First-principles data

Q: What does PBEsol+DMFT give for MoAl2 (space group Pmmn)?
A: The electronic specific-heat coefficient γ is 2.733 mJ/(mol K²).

Task: estimate the PBEsol+DMFT result for FeB-type manganese monoboride (MnB) (space group Pnma, No. 62) (+2% biaxial strain in the (100) plane, other dimensions held).
Answer: electronic specific-heat coefficient γ 25.40 mJ/(mol K²)
Experimentally, unstrained MnB (Pnma) has a Sommerfeld coefficient of 5.48 mJ/(mol K²).

Task: estimate the PBEsol+DMFT result for RhIn2 (space group Fm-3m, No. 225).
Answer: electronic specific-heat coefficient γ 3.771 mJ/(mol K²)

Task: estimate the PBEsol+DMFT result for Fe2ZnSi (space group P4/mmm, No. 123) (+4.5% uniaxial strain along [001]).
Answer: electronic specific-heat coefficient γ 27.704 mJ/(mol K²)

Q: What does PBEsol+DMFT give for Fe5Ga4Si (space group P4/mmm)?
A: The electronic specific-heat coefficient γ is 55.37 mJ/(mol K²).

Q: What does PBEsol+DMFT give for TaW2Mo5 (space group I4/mmm, No. 139)?
A: The electronic specific-heat coefficient γ is 10.800 mJ/(mol K²).

Q: What does PBEsol+DMFT give for Ta6PdPt (space group Pm-3, No. 200) (-0.8% uniaxial strain along [111])?
A: The electronic specific-heat coefficient γ is 16.520 mJ/(mol K²).

Task: estimate the PBEsol+DMFT result for W3MoRh2 (space group Fmm2, No. 42).
Answer: electronic specific-heat coefficient γ 15.594 mJ/(mol K²)

Q: What does PBEsol+DMFT give for VNi4Si3 (space group P4/mmm, No. 123)?
A: The electronic specific-heat coefficient γ is 14.608 mJ/(mol K²).

Task: estimate the PBEsol+DMFT result for TaCo5 (space group Cmmm, No. 65) (on the lattice of TaRh5).
Answer: electronic specific-heat coefficient γ 135.00 mJ/(mol K²)

Q: What does PBEsol+DMFT give for NbAl2 (space group P6/mmm, No. 191)?
A: The electronic specific-heat coefficient γ is 4.608 mJ/(mol K²).

Q: What does PBEsol+DMFT give for VPt3S8 (space group C2/m, No. 12)?
A: The electronic specific-heat coefficient γ is 47.04 mJ/(mol K²).

Q: What does PBEsol+DMFT give for Co2AlSi2 (space group P-3m1, No. 164)?
A: The electronic specific-heat coefficient γ is 3.885 mJ/(mol K²).

Task: estimate the PBEsol+DMFT result for Pd2Si3 (space group P6_3/mmc, No. 194).
Answer: electronic specific-heat coefficient γ 3.170 mJ/(mol K²)

Q: What does PBEsol+DMFT give for NiGe (nickel germanide) (space group P6_3/mmc, No. 194)?
A: The electronic specific-heat coefficient γ is 2.704 mJ/(mol K²).

Task: estimate the PBEsol+DMFT result for Hf3Ti3GeSi2 (space group P-62m, No. 189).
Answer: electronic specific-heat coefficient γ 11.205 mJ/(mol K²)